Calculated properties

Within r²SCAN, YSc₂In₃Te₆ (space group C2/m, no. 12) is found to have a unit cell volume (24 atoms) of 765.5 Å³.
HfSn3S6Te2 (space group P3m1) was studied in optPBE-vdW, where its unit cell volume equals 314.6 Å³ and its number of atoms in the cell equals 12.
GdFeNi₄ (space group P6̄m2, no. 187) was studied in r²SCAN, where its unit cell volume equals 82.50 Å³, its number of atoms in the cell equals 6 and its volume per atom equals 13.75 Å³.
AgAuF₈ (space group R3̄, no. 148) was studied in GGA-PBE, where its conventional cell volume (hexagonal axes, Z = 3) equals 419.4 Å³.
Ba₅In₄Te₄S₇ (space group Imm2, no. 44) was studied in rVV10, where its cell volume V equals 1301 Å³ and its number of formula units Z equals 2.
Within r²SCAN, Cr3OsO6(OH)2 (space group C2/m) is found to have a volume of the unit cell of 248.4 Å³, a number of formula units Z of 2 and a volume per atom of 8.870 Å³.
Within optB86b-vdW, W₂Nb₂CN (space group P3m1, no. 156) is found to have a unit cell volume of 79.02 Å³, a number of atoms in the cell of 6 and a volume per atom of 13.17 Å³.
Tl₂LuYO₄ (space group P3m1, no. 156) was studied in r2SCAN+rVV10, where its unit cell volume equals 134.1 Å³, its number of formula units Z equals 1 and its volume per atom equals 16.76 Å³.